We ran r2SCAN+rVV10 with HSE06 band edges on P-4m2 InGaAs2(001) [zincblende (100)] on Fm-3m NdN(100) (remark: 4f levels left out) and found that its valence band offset of InGaAs2 with respect to NdN is 0.707 eV and its conduction band offset of InGaAs2 with respect to NdN is 0.770 eV.

When Li2S(111) grown on CaGeN2(110) is calculated with r2SCAN+rVV10 with HSE06 band edges, the valence band offset of Li2S with respect to CaGeN2 is -0.222 eV and the conduction band offset of Li2S with respect to CaGeN2 is 0.0930 eV.

When P-62m SrP(10-10) on Cmcm InVO4(001) is calculated with r2SCAN+rVV10 with HSE06 band edges, the valence band offset of SrP with respect to InVO4 is 3.71 eV and the conduction band offset of SrP with respect to InVO4 is 0.20 eV.

We ran r2SCAN+rVV10 with HSE06 band edges on I4/mmm Bi2O2Te(112) on Cmc21 Si2N2O(100) and found that its valence band offset of Bi2O2Te with respect to Si2N2O is 2.94 eV.

We ran r2SCAN+rVV10 with HSE06 band edges on AuBr(001) grown on InP(100) and found that its valence band offset of AuBr with respect to InP is 0.339 eV and its conduction band offset of AuBr with respect to InP is 1.46 eV.

We ran r2SCAN+rVV10 with HSE06 band edges on BeS(100) grown on HgCdTe2(100) [zincblende (110)] and found that its valence band offset of BeS with respect to HgCdTe2 is -1.08 eV and its conduction band offset of BeS with respect to HgCdTe2 is 2.56 eV.

We ran r2SCAN+rVV10 with HSE06 band edges on InN(0001)A grown on MgCl2(0001) and found that its valence band offset of InN with respect to MgCl2 is 4.31 eV and its conduction band offset of InN with respect to MgCl2 is -2.00 eV.

We ran r2SCAN+rVV10 with HSE06 band edges on SrWO4(112) grown on CaGeN2(110), fit 2 and found that its valence band offset of SrWO4 with respect to CaGeN2 is -2.34 eV and its conduction band offset of SrWO4 with respect to CaGeN2 is -0.405 eV.